{"formula": "MnBeGeSiAs4", "sg": "I-4, no. 82", "xc": "rSCAN", "net magnetic moment μ [Bohr magnetons per atom]": 0.62}